Task: estimate the DFT-HSE06 result for AgBO2 (space group Cc).
Answer: optical dielectric constant 3.06, index of refraction 1.75, birefringence 0.133, below-gap reflectance 0.074 and α_el 5.55 Å³ per formula unit

Q: What does r2SCAN+U and HSE06 give for La2MnVO6 (space group P21/c)?
A: The optical dielectric constant is 5.38, the ε_ionic is 27.6, the index of refraction is 2.32, the birefringence is 0.074, the below-gap reflectance is 0.158 and the α_el is 17.7 Å³ per formula unit.

Task: estimate the DFT-r2SCAN result for TaIr3Ba4O12 (space group R-3m, no. 166).
Answer: optical dielectric constant 6.95, ε_ionic 16.8, index of refraction 2.64, birefringence 0.900, below-gap reflectance 0.203 and α_el 43.9 Å³ per formula unit

Task: estimate the DFT-HSE06 result for β-Na3PS4.
Answer: optical dielectric constant 3.83, index of refraction 1.96, birefringence 0.000, below-gap reflectance 0.105 and α_el 19.7 Å³ per formula unit

Q: What does DFT-HSE06 give for PbLi2O3 (space group C2/c, no. 15)?
A: The optical dielectric constant is 4.05, the index of refraction is 2.01, the birefringence is 0.195, the below-gap reflectance is 0.113 and the α_el is 7.82 Å³ per formula unit.

Q: What does DFT-r2SCAN give for TmBi2O4Cl (space group P4/mmm)?
A: The optical dielectric constant is 5.05, the ε_ionic is 17.9, the index of refraction is 2.25, the birefringence is 0.137, the below-gap reflectance is 0.148 and the α_el is 18.0 Å³ per formula unit.

Q: What does DFT-HSE06 give for wurtzite MgS (space group P6_3mc, no. 186)?
A: The optical dielectric constant is 3.74, the index of refraction is 1.93, the birefringence is 0.023, the below-gap reflectance is 0.101 and the α_el is 5.17 Å³ per formula unit.
Measurements on MgS (Fm-3m) find a refractive index of 2.271 (at 589 nm, 298 K). Measurements on MgS (rock-salt, Fm-3m) find an electronic permittivity of 5.11.

Task: estimate the DFT-r2SCAN result for BAsO3 (space group Pna2_1, no. 33).
Answer: optical dielectric constant 2.51, minimum optical phonon frequency at q = 0 46 1/cm and highest zone-centre phonon wavenumber with the longitudinal-optical (LO) correction 1414 1/cm

Q: What does r2SCANh give for paraelectric SbSI (space group Pnma)?
A: The optical dielectric constant is 7.77.
In experiments on SbSI (phase not stated), the electronic permittivity is 10 (along c, 295 K).

Task: estimate the DFT-r2SCAN result for RhYLa2O6 (space group P2_1/c, no. 14).
Answer: optical dielectric constant 5.26, ε_ionic 16.6, index of refraction 2.29, birefringence 0.041, below-gap reflectance 0.154 and α_el 19.3 Å³ per formula unit

Task: estimate the DFT-HSE06 result for Ni3CuO4 (space group Cmmm, no. 65).
Answer: optical dielectric constant 5.39, index of refraction 2.32, birefringence 0.186, below-gap reflectance 0.158 and α_el 10.5 Å³ per formula unit

Q: What does DFT-HSE06 give for Ti2Mn2LaSr3O12 (space group R-3m, no. 166)?
A: The optical dielectric constant is 7.16, the index of refraction is 2.68, the birefringence is 0.038, the below-gap reflectance is 0.208 and the α_el is 37.7 Å³ per formula unit.